* Sr15Co2Sc2Ti6O35 [P-1]: DFT-r2SCAN (remark: the magnetic order is undecided) total spin moment 4.00 μB/formula unit
* V5SiC2 [Immm]: DFT-r2SCAN total spin moment 0.00 μB/formula unit
* Ti6RhGa [Pm-3]: DFT-PBE total spin moment 0.00 μB/formula unit
* Ti3Mn [Pm-3n]: DFT-r2SCAN total spin moment 0.66 μB/formula unit
* SrBi2O4 [R-3m]: HSE06+D3 total spin moment 0.00 μB/formula unit
* RbSm2NiO5 [Pnma]: r2SCAN+U (remark: 4f moments left out; the magnetic order is undecided) total spin moment 1.00 μB/formula unit
* ScZr3N4 [Pm-3m]: DFT-PBEsol total spin moment 0.00 μB/formula unit
* NaH5P2O6 [Cc]: DFT-r2SCAN total spin moment 0.00 μB/formula unit
* Ba3MnAmS6 [R-3c]: r2SCAN+rVV10 total spin moment 10.00 μB/formula unit
* Gd2O2Te [I4/mmm]: r2SCAN+rVV10 total spin moment 0.00 μB/formula unit
* SrCaTiRuO6 [Pmmm]: DFT-PBEsol total spin moment 0.14 μB/formula unit
* Cs3Np3SnSe8 [R-3m]: r2SCAN+rVV10 total spin moment 10.85 μB/formula unit
* Hf5FeS6 [P-31m]: DFT-HSE06 (remark: not the ground state) total spin moment 4.26 μB/formula unit
* Cs2AgBiCl6 double perovskite [Fm-3m]: r2SCAN+rVV10 total spin moment 0.00 μB/formula unit
* Li4ZnReO6 [C2]: DFT-r2SCAN total spin moment 0.00 μB/formula unit
* LuMgAl [Imma]: DFT-r2SCAN total spin moment 0.00 μB/formula unit
* Li4TiO4 [Cmcm]: DFT-PBE total spin moment 0.00 μB/formula unit
* V2CoNiSiGe [I2_12_12_1]: RPBE (remark: another spin order may be lower) total spin moment 0.85 μB/formula unit
* Ge3As2Se3 [P4/mmm]: r2SCAN+rVV10 total spin moment 0.00 μB/formula unit
* CaNbF6 [C2]: DFT-r2SCAN total spin moment 1.00 μB/formula unit
* Mn7Ir [I4/mmm]: DFT-r2SCAN (remark: doubtful; another spin order may be lower) total spin moment 3.90 μB/formula unit
* FeMnAsCl [Pmm2]: rev-vdW-DF2 (remark: another spin order may be lower) total spin moment 3.83 μB/formula unit
* Y2Be2GeO7 [P-42_1m]: DFT-r2SCAN total spin moment 0.00 μB/formula unit
* delafossite CuAlO2 [R-3m]: r2SCANh total spin moment 0.00 μB/formula unit